Calculations on Sc9Sn2N8 [P-3m1] with r2SCAN yield a volume of the unit cell (Z = 1) of 252.7 Å³ and a volume per atom of 13.30 Å³.
Calculations on Mg2CdHgTe4 [Pm] with r²SCAN0 yield a volume of the unit cell of 273.5 Å³ and a number of formula units Z of 1.
Calculations on KInTe₂ [#140] with r2SCAN yield a volume of the unit cell (16 atoms) of 563.1 Å³.
With r2SCAN, we obtain for NiSc [Pm-3m] a volume of the unit cell of 31.30 Å³, a number of atoms in the cell of 2 and a volume per atom of 15.65 Å³.
With SevenNet-l3i5 (machine-learned potential), we obtain for Ti₅Ru₇ [#164] a volume of the unit cell (Z = 1) of 186.2 Å³.
With r2SCAN, we obtain for CaLaRu2Sn2 [P4mm] a volume of the unit cell of 147.1 Å³, a number of atoms in the cell of 6 and a volume per atom of 24.52 Å³.
Calculations on Cd2Hg4S3Se3 [P3m1] with PBEsol yield a volume of the unit cell of 323.8 Å³ and a number of atoms in the cell of 12.
Calculations on SrSc₂ZrO₆ [#155] with MACE-MPA-0 (machine-learned potential) yield a volume of the unit cell (hexagonal axes, Z = 3) of 389.1 Å³ and a volume per atom of 12.97 Å³.
Calculations on Fe₄Al₃ [#139] with PBEsol yield a volume of the unit cell (14 atoms) of 170.0 Å³ and a volume per atom of 12.14 Å³.
Calculations on stannite-type CZGS with PBEsol yield a volume of the unit cell (16 atoms) of 290.8 Å³ and a volume per atom of 18.18 Å³.
With r2SCAN, we obtain for GdRh₂S [#63] a volume of the unit cell (16 atoms) of 298.7 Å³.
With r²SCAN+rVV10, we obtain for PdSi4O9N2 [P-1] a volume of the unit cell of 221.4 Å³ and a number of atoms in the cell of 16.
Calculations on Zr₂TiN₄ [#10] with r2SCAN yield a volume of the unit cell (7 atoms) of 87.15 Å³.
Calculations on Y₂AuO₂ [#139] with optB88-vdW yield a volume of the unit cell of 178.2 Å³, a number of atoms in the cell of 10 and a volume per atom of 17.82 Å³.
With MACE-MPA-0 (machine-learned potential), we obtain for Mn₂Ge [#139] a volume of the unit cell of 163.0 Å³ and a number of formula units Z of 4.
With r²SCAN+rVV10, we obtain for orthorhombic metaboric acid (H₃B₃O₆) a volume of the unit cell (Z = 4) of 446.9 Å³.
With PBE+U, we obtain for La₂FeSiO₆ [#2] a volume of the unit cell (10 atoms) of 116.9 Å³.
Calculations on double perovskite Ba₂CoWO₆ with PBEsol yield a volume of the unit cell (40 atoms) of 516.1 Å³.
With PBEsol, we obtain for ScPtGa [#62] a volume of the unit cell (12 atoms) of 202.8 Å³.
Calculations on MnSc2GeO6 [R3] with r²SCAN+U yield a volume of the unit cell (hexagonal axes, 30 atoms) of 328.2 Å³.
With r2SCAN, we obtain for AgPd [#156] a volume of the unit cell (Z = 2) of 63.95 Å³ and a volume per atom of 15.99 Å³.
With r2SCAN, we obtain for Ni₃PdGe₄ [#6] a volume of the unit cell (8 atoms) of 112.3 Å³ and a volume per atom of 14.04 Å³.
Calculations on Sn3GeS4 [R3] with r²SCANh yield a volume of the unit cell (hexagonal axes) of 641.3 Å³, a number of formula units Z of 3 and a volume per atom of 26.72 Å³.
With PBEsol, we obtain for Al₂BSb₃ [#156] a volume of the unit cell of 153.0 Å³ and a number of atoms in the cell of 6.
Calculations on InGa3S4 [P3m1] with PBE+D3(BJ) yield a volume of the unit cell of 179.8 Å³ and a number of formula units Z of 1.
Calculations on LaLu₂O₄ [#63] with HSE06 yield a volume of the unit cell of 396.0 Å³ and a number of atoms in the cell of 28.
With PBE, we obtain for hcp elemental silver [#194] a volume of the unit cell of 35.78 Å³ and a number of atoms in the cell of 2.
Calculations on CoNiF₅ [#15] with PBE+U yield a volume of the unit cell (28 atoms) of 350.8 Å³.
Calculations on Ga₂Ti₇O₆ [#12] with r2SCAN yield a volume of the unit cell of 354.6 Å³ and a number of formula units Z of 2.
With r²SCAN+D3(BJ), we obtain for CdHgZn₂Te₄ [#82] a volume of the unit cell of 498.5 Å³, a number of atoms in the cell of 16 and a volume per atom of 31.15 Å³.
Calculations on InAlO₃ [#194] with PET-OMat-S (machine-learned potential) yield a volume of the unit cell of 112.4 Å³ and a number of atoms in the cell of 10.
Calculations on Au3CuIn4 [P2/m] with PBEsol yield a volume of the unit cell (Z = 1) of 168.0 Å³ and a volume per atom of 21.01 Å³.